Within HSE06, the (103) surface of Sr4As2O [I4/mmm] (ending in half a plane of Sr over As, from the bulk band edges) is found to have a surface electron affinity χ of 0.28 eV.

A (010) film of LaPTe (about 8 Å thick (on the ordered crystal's own axes), with S for the outermost Te) was studied in HSE06, where its electron affinity χ equals 3.70 eV.

a ullmannite-type IrSbS(001) slab (d_slab = 12.1 Å) was studied in r2SCAN, where its surface electron affinity χ equals 4.51 eV.

a Sn2OF5(001) slab [No. 12] (terminated by half a layer of Sn, with F beneath, from the bulk band edges) was studied in r2SCAN, where its surface electron affinity χ equals 4.46 eV.

The (101) surface of Ba8Sb4H2O [I4/mmm] (ending in Ba over Sb, Ba and H, from the bulk band edges) was studied in r2SCAN+rVV10, where its surface electron affinity χ equals 1.71 eV.

a tin(II) methylphosphonate(010) slab [No. 14] (H-terminated, with H and C beneath, from the bulk band edges) was studied in HSE06, where its surface electron affinity χ equals 1.33 eV.

Within HSE06, the (231) surface of BeB2C2 [Pmmn] (ending in BeB4 over BeC4 and BeB4, from the bulk band edges) is found to have a surface electron affinity χ of 4.34 eV.

Within TASK, an ordered Ga0.5Al0.5N(010) slab [No. 33] (d_slab = 9.4 Å) is found to have a surface electron affinity χ of 1.99 eV.

Within r2SCAN, a Re3S4Br(011) slab [No. 14] (Br-terminated, with S beneath, from the bulk band edges) is found to have a surface electron affinity χ of 4.74 eV.

Within HISS, an In6P5As(100) slab [No. 5] (d_slab = 18.8 Å) is found to have a surface electron affinity χ of 3.94 eV.

A sheet of CrSCl [P3m1] (3 layers) was studied in HLE17 (remark: doubtful), where its surface electron affinity χ equals 6.73 eV.

Within HSE06, a MgSi2B12(001) slab [No. 62] (MgB6-terminated, with Si beneath, from the bulk band edges) is found to have a surface electron affinity χ of 2.98 eV.

Within HSE06, a Hf3GeO8(001) slab [No. 121] (terminated by 2 O, with 2 Hf beneath, from the bulk band edges) is found to have a surface electron affinity χ of 2.53 eV.

Within r2SCAN, a HfTeO5(110) slab [No. 15] (O-terminated, with O and 2 Te beneath, from the bulk band edges) is found to have a surface electron affinity χ of 5.58 eV.

The (001) surface of hafnium palladium indium antimonide (Hf2Pd2InSb) [No. 122] (terminated by 2 Pd, with Hf2InSb beneath, from the bulk band edges) was studied in r2SCAN, where its surface electron affinity χ equals 3.82 eV.

a HgIn4P4S(11-20) slab [No. 160] (d_slab = 4.2 Å) was studied in HLE17, where its surface electron affinity χ equals 4.29 eV.

The (100) surface of potassium magnesium tin telluride (K2MgSnTe4) [No. 121] (d_slab = 8.6 Å) was studied in PBEsol+D3(BJ), where its surface electron affinity χ equals 4.11 eV.

Within r2SCAN, the (101) surface of BaCe2FeS5 [I4/mcm] (ending in half a plane of S over S, Ce and S, from the bulk band edges) is found to have a surface electron affinity χ of 4.33 eV.

Within r2SCAN, a RbF·H2O(101) slab [No. 62] (F-terminated, with RbH2 beneath, from the bulk band edges) is found to have a surface electron affinity χ of 1.06 eV.

Within HSE06, a SmMoO4F(10-2) slab [No. 14] (O-terminated, with F and 2 O beneath, from the bulk band edges) (remark: 4f levels left out) is found to have a surface electron affinity χ of 3.50 eV.

Within r2SCAN+rVV10, the (212) surface of gold tin fluoride (AuSnF6) [No. 2] (F-terminated, with 2 F beneath, from the bulk band edges) is found to have a surface electron affinity χ of 7.02 eV.

Within r2SCAN, a Pd(SeO3)2(010) slab [No. 14] (O-terminated, with O, Se, O and Pd beneath, from the bulk band edges) is found to have a surface electron affinity χ of 7.70 eV.

Within HSE06, an AsTeSe(51-2) slab [No. 12] (terminated by As (out of AsTeSe), with TeSe (out of AsTeSe) and AsTeSe beneath, from the bulk band edges) is found to have a surface electron affinity χ of 4.09 eV.

The (110) surface of manganese bismuth oxide (MnBiO4) [No. 141] (d_slab = 5.1 Å) was studied in r2SCAN, where its surface electron affinity χ equals 5.47 eV.